Simulation summary

BaSrZrRuO6 (Cm) | LDA (remark: another spin order may be lower) | magnetic moment per formula unit: 1.36 μB
CaCu3O4 (Cmmm) | r²SCAN+D3(BJ) (remark: other calculations of this phase find no net moment) | magnetic moment per formula unit: 1.00 μB
AuMoF8 (I-4m2) | r²SCAN+U | magnetic moment per formula unit: 0.00 μB
AlSi2Bi (R3m) | r²SCAN+rVV10 | magnetic moment per formula unit: 0.00 μB
AcPb2Bi (P4/mmm) | r²SCAN | magnetic moment per formula unit: 0.00 μB
AlHTe (Pnma) | r²SCAN+rVV10 | magnetic moment per formula unit: 0.00 μB
(ClO2F)(ClF) (P1) | r²SCAN+rVV10 | magnetic moment per formula unit: 0.00 μB
CoTi2O4 (Fd-3m) | GGA-PBEsol (remark: another spin order may be lower) | magnetic moment per formula unit: 1.41 μB
otavite (CdCO3) | r²SCAN | magnetic moment per formula unit: 0.00 μB
CsPt3IrTe2S6 (P-3m1) | r²SCAN+rVV10 | magnetic moment per formula unit: 0.00 μB
CuF (Cmcm) | r²SCAN+U | magnetic moment per formula unit: 0.00 μB
Pb2Mn5O12 (P-1) | r²SCAN+rVV10 | magnetic moment per formula unit: 0.00 μB
ScTa4C3 (R-3m) | GGA-PBEsol | magnetic moment per formula unit: 0.00 μB
ScIrAl5 (P4/mmm) | r²SCAN | magnetic moment per formula unit: 0.00 μB
LaNdWO6 (I41cd) | r²SCAN (remark: 4f moments left out) | magnetic moment per formula unit: 0.00 μB
TiGeMoO6 (P-421m) | HSE | magnetic moment per formula unit: 0.00 μB
HfVS4 (P21/m) | HSE (remark: another spin order may be lower) | magnetic moment per formula unit: 1.00 μB
BaCo2Si2 (I4/mmm) | r²SCAN | magnetic moment per formula unit: 0.00 μB
Mn2SbAs (Pnma) | r²SCAN | magnetic moment per formula unit: 7.4 μB
Cs2Co3CuAs4 (C222) | r²SCAN | magnetic moment per formula unit: 0.02 μB
Ba2SiP4 (I-42d) | r²SCAN+rVV10 | magnetic moment per formula unit: 0.00 μB
TlCuZrTe3 (P21/m) | r²SCAN | magnetic moment per formula unit: 0.00 μB
CdZn4Se5 (I-4) | r²SCAN | magnetic moment per formula unit: 0.00 μB
U3ZrSb5 (P63/mcm) | r²SCAN+rVV10 | magnetic moment per formula unit: 7.97 μB
Cs3NiO4 (I-42m) | r²SCAN+rVV10 | magnetic moment per formula unit: 0.00 μB
CsV2Br8 (P-1) | r²SCAN+U+rVV10 | magnetic moment per formula unit: 3.00 μB
LiGaTi2O6 (P-31m) | r²SCAN | magnetic moment per formula unit: 0.00 μB
CaFeIn (P2/m) | r²SCAN (remark: the magnetic order is undecided) | magnetic moment per formula unit: 2.6 μB
MnPtAl (P63/mmc) | r²SCAN | magnetic moment per formula unit: 3.98 μB
Sr2ThO4 (Pbam) | r²SCAN | magnetic moment per formula unit: 0.00 μB
Sc2Mo (P4/nmm) | r²SCAN (remark: the magnetic order is undecided) | magnetic moment per formula unit: 0.62 μB
Pd3Fe (Pmmn) | vdW-DF | magnetic moment per formula unit: 4.06 μB